First-principles data

According to r2SCAN+rVV10 with HSE06 band edges, the tetragonal CuGaS$_2$ (103)/tetragonal CuInS$_2$ (103) interface (remark: not checked against measurements) has a valence band lineup (film measured from the substrate) of -0.05 eV and a conduction band lineup (film measured from the substrate) of 0.94 eV.
At the r2SCAN+rVV10 with HSE06 band edges level, the cubic GaAs (110)/cubic AgBr (110) interface, coincidence cell 2 shows a valence band lineup (film measured from the substrate) of 1.17 eV and a conduction band lineup (film measured from the substrate) of 0.534 eV.
According to r2SCAN+rVV10 with HSE06 band edges, the 6H SiC (10$\bar{1}$0)/rhombohedral LaCuO$_2$ (01$\bar{1}$2) interface has a valence band lineup (film measured from the substrate) of 0.07 eV and a conduction band lineup (film measured from the substrate) of -0.83 eV.
According to r2SCAN+rVV10 with HSE06 band edges, P-4m2 AlInAs2(001) [zincblende (100)] on R-3m LaCuO2(01-12) has a valence band lineup (film measured from the substrate) of 1.71 eV and a conduction band lineup (film measured from the substrate) of -0.71 eV.
According to r2SCAN+rVV10 with HSE06 band edges, the tetragonal GeO$_2$ (100)/cubic AlP (100) interface has a valence band lineup (film measured from the substrate) of -2.84 eV and a conduction band lineup (film measured from the substrate) of -1.36 eV.
At the r2SCAN+rVV10 with HSE06 band edges level, the cubic CoAl$_2$O$_4$ (110)/cubic ZnSe (110) interface shows a valence band lineup (film measured from the substrate) of -1.19 eV and a conduction band lineup (film measured from the substrate) of 1.56 eV.
According to r2SCAN+rVV10 with HSE06 band edges, the B1 MgO (100)/hexagonal CdSe (10$\bar{1}$0) interface has a valence band lineup (film measured from the substrate) of -1.28 eV and a conduction band lineup (film measured from the substrate) of 3.95 eV.
According to r2SCAN+rVV10 with HSE06 band edges, the orthorhombic perovskite CaMnO$_3$ (100)/cubic HfO$_2$ (110) interface has a valence band lineup (film measured from the substrate) of -0.29 eV and a conduction band lineup (film measured from the substrate) of -3.82 eV.
According to r2SCAN+rVV10 with dielectric-dependent hybrid r2SCAN band edges, I-42d AgGaS2(101) on I-42d ZnSiAs2(101) (remark: this method missed its lab check) has a valence band lineup (film measured from the substrate) of -1.62 eV and a conduction band lineup (film measured from the substrate) of -0.74 eV.
At the r2SCAN+rVV10 with HSE06 band edges level, R-3m LiCoO2(0001) on I-42d CuInS2(103) shows a valence band lineup (film measured from the substrate) of -0.706 eV and a conduction band lineup (film measured from the substrate) of 2.36 eV.
According to r2SCAN+rVV10 with HSE06 band edges, the hexagonal CdS (0001)A/rhombohedral Sb$_2$Te$_3$ (0001) interface has a valence band lineup (film measured from the substrate) of -1.51 eV and a conduction band lineup (film measured from the substrate) of 0.472 eV.
At the r2SCAN+rVV10 with HSE06 band edges level, the rhombohedral SnSb$_2$Te$_4$ (0001)/rhombohedral NiTiO$_3$ (0001) interface shows a valence band lineup (film measured from the substrate) of 1.30 eV and a conduction band lineup (film measured from the substrate) of -2.65 eV.